Within r2SCAN + SOC, the barium strontium silver arsenide BaSrAg2As2 (No. 164) (remark: The undoped crystal's own electrons and holes change the coefficient by 10 μV/K or more up to 10¹⁸ per cm³ at 600 K and up to 10¹⁹ at 900 K, and the second set's often at heavier doping and lower temperature too. Those values hang on the gap, and on giving electrons and holes the same relaxation time. r2SCAN usually makes a gap too narrow. HSE06 gives these bands a gap of 0.52 eV) is found to have an a-axis Seebeck coefficient αa (undoped, T = 300 K) of -186 μV/K, an a-axis Seebeck coefficient αa (undoped, T = 600 K) of 51 μV/K, an a-axis Seebeck coefficient αa (undoped, T = 900 K) of 71 μV/K, an intrinsic Seebeck coefficient along the c axis at 300 K of -130 μV/K, an intrinsic Seebeck coefficient along the c axis at 600 K of 219 μV/K and an intrinsic Seebeck coefficient along the c axis at 900 K of 185 μV/K. Within r²SCAN, YMg3 (Pm-3m) is found to have a bare Drude plasma energy of 3.48 eV, a lowest-energy plasmon of 11.29 eV, a plasmonic FOM (−Re ε/Im ε) at 633 nm of 0.53, a solar absorptance αs (opaque) of 38 %, a daylight transmittance of a 10 nm film of 41 % and a mean imaginary part of the interband dielectric function from 800 to 2500 nm of 38. Within HSE, Sn2Li2AgCsS4 (No. 8) is found to have a lowest q = 0 optical phonon frequency ν_opt (minus sign if imaginary) of 27.80 cm^-1. Within r2SCAN+D3(BJ), the (010) surface of Al2Ga3NP4 (No. 8) (5.6 Å film) (remark: doubtful: it includes the strain energy of another functional's geometry) is found to have a specific surface energy of 1.14 J m-2.